Calculated properties

## alpha-GeTe (R3m)
perturbation theory (r2SCAN) results
ε<sub>∞</sub> (AMSET input): 36.9

## cubic HfZrCuZn (F-43m, No. 216)
r²SCAN results
Zn 3d electron count per atom (filled states): 9.9
barycentre of the filled part of the Zn 3d band referenced to the Fermi energy: -7.32 eV

## tetragonal Ca<sub>3</sub>AuIn<sub>2</sub> (P4/mmm, No. 123)
r²SCAN results
calculated energy gap: 0.00 eV

## orthorhombic Nb<sub>5</sub>B<sub>6</sub>(151) slab (Cmmm, No. 65)
r²SCAN results
E<sub>surf</sub>: 3.08 J m⁻²

## tetragonal SrCa<sub>2</sub>GeO (P4/mmm, No. 123)
r²SCAN results
ratio of bulk modulus to shear modulus: 1.21
P-wave velocity V<sub>P</sub>: 5.74 km s⁻¹
shear sound velocity: 3.60 km s⁻¹
v<sub>m</sub>: 3.97 km s⁻¹
Debye characteristic temperature: 418 K
κ<sub>min</sub>: 0.90 W/m-K

## hexagonal SrAgP (P6<sub>3</sub>/mmc, No. 194), Si<sub>P</sub>, growth conditions giving the lowest defect formation energy
r2SCAN with HSE06 band edges results
defect formation energy ΔH<sub>D</sub>,q (q = 0, E<sub>F</sub> = E<sub>V</sub>): 0.39 eV
defect formation energy ΔH<sub>D</sub>,q (q = -1, E<sub>F</sub> = E<sub>V</sub>): 0.40 eV

## monoclinic Na<sub>3</sub>La<sub>2</sub>AcSe<sub>6</sub> (C2/m, No. 12)
r2SCAN+rVV10 results
minimum La–Se interatomic distance: 3.02 Å
minimum Na–Se interatomic distance: 3.03 Å
minimum Ac–Se interatomic distance: 3.09 Å

## monoclinic Ca<sub>2</sub>MgPt<sub>2</sub>In<sub>3</sub> (Cm, No. 8)
r²SCAN results
plasma energy: 4.22 eV
v<sub>F</sub>,rms: 5.83 ×10⁵ m/s
ρ<sub>0</sub> × λ: 17.3 ×10⁻¹⁶ Ω m²
minimum unscreened plasma frequency: 3.33 eV
plasma frequency along the direction where it is highest: 4.86 eV
product of bulk resistivity and mean free path (ρ<sub>0λ</sub>) along the optimal axis: 12.8 ×10⁻¹⁶ Ω m²

## monoclinic Ba<sub>2</sub>Bi<sub>2</sub>S<sub>5</sub> (C2/m, No. 12)
r2SCAN with spin–orbit coupling results
remark: The undoped crystal's own electrons and holes change the coefficient by 10 μV/K or more up to 10¹⁸ per cm³ at 900 K, and the second set's often at heavier doping and lower temperature too. Those values hang on the gap, and on giving electrons and holes the same relaxation time. r2SCAN usually makes a gap too narrow. HSE06 gives these bands a gap of 1.28 eV
σ/τ in the direction of maximum conductivity at zero doping and T = 600 K: 0.00049 ×10¹⁸ per Ω m s
σ/τ in the direction of maximum conductivity at zero doping and T = 900 K: 0.028 ×10¹⁸ per Ω m s
σ<sub>2</sub>/τ (undoped, 600 K): 0.00043 ×10¹⁸ per Ω m s
σ<sub>2</sub>/τ (undoped, 900 K): 0.026 ×10¹⁸ per Ω m s
undoped electrical conductivity over relaxation time along the third principal axis at 600 K: 8.4e-05 ×10¹⁸ per Ω m s
undoped electrical conductivity over relaxation time along the third principal axis at 900 K: 0.0058 ×10¹⁸ per Ω m s

## double perovskite Eu<sub>2</sub>MgIrO<sub>6</sub>
r²SCAN results
europium 5d density of states at the Fermi energy per eV per europium atom: 0.066
europium 4f density of states at the Fermi energy per eV per europium atom: 2.35
iridium 5d density of states at the Fermi energy per eV per iridium atom: 1.47
oxygen 2p density of states at the Fermi energy per eV per oxygen atom: 0.20

## triclinic C<sub>4</sub>H<sub>10</sub>Sb (P-1, No. 2)
r2SCAN+rVV10 results
formation energy relative to the convex hull: 109 meV per atom
atomization energy per atom: 3.90 eV per atom
ρ<sub>calc</sub>: 2.05 g/cm3
E<sub>form</sub> (SOC): -0.105 eV per atom

## SrLa2HfO6 (R-3)
r²SCAN results
K<sub>0</sub>: 102 GPa

## YSn3 (Amm2)
r²SCAN results
resistivity × MFP, worst axis: 29.6 ×10⁻¹⁶ Ω m²

## monoclinic BaCa<sub>5</sub>Te<sub>6</sub> (C2/m, No. 12), Ca<sub>Ba</sub>, growth conditions giving the lowest defect formation energy
r2SCAN+rVV10 with HSE06 band edges results
remark: Its formation energy is below zero at every Fermi level, so either the crystal takes up this defect in bulk, or a competing phase that would limit it isn't listed
defect formation energy ΔH<sub>D</sub>,q (q = 0, E<sub>F</sub> = E<sub>V</sub>): -0.34 eV

## tetragonal PbTiO3 (P4mm), interstitial Ru
HSE06 results
remark: further charges may be stable
trap level E<sub>t</sub> − E<sub>v</sub> (+/0): 1.75 eV
donor ionization energy (+/0): 1.37 eV

## BaLaCuS3 (Pnma)
r2SCAN shifted to the HSE06 gap results
calculated absorption onset relative to the band gap: 0.20 eV
direct absorption onset at α = 10 μm⁻¹: 3.23 eV
optical absorption coefficient for vertical transitions at a wavelength of 589 nm: 0.79 per μm
ideal solar cell efficiency η (thickness L = 0.5 μm, direct absorption): 17.3 %